Calculated properties

Formula; Space group; Method; Unit cell volume (Z = 1) [Å³]
Y4Ni3Ge; Pmm2; r²SCAN; 167.4